DFT results

compound	space group	case	method	CBM depth below vacuum [eV]
HgGeSe(010) surface	#31	Hg termination above Ge, from the bulk band edges	r2SCAN+rVV10	4.25